DFT results

rev-vdW-DF2 predicts that orthorhombic ordered W₀.₂₅Mo₀.₇₅S₂ (space group Pmm2, #25) has a conventional cell volume of 214.6 Å³ and a number of atoms in the cell of 12. WC gives NaAgTlPO4 (space group I-4) a conventional cell volume (Z = 2) of 232.2 Å³. DFT-r2SCAN gives Mg2Cd2Se3Te (space group P3m1) a conventional cell volume of 234.2 Å³ and a number of formula units Z of 1. DFT-r2SCAN predicts that tetragonal GaBP₂ (space group P4̄m2, #115) has a conventional cell volume (4 atoms) of 62.60 Å³.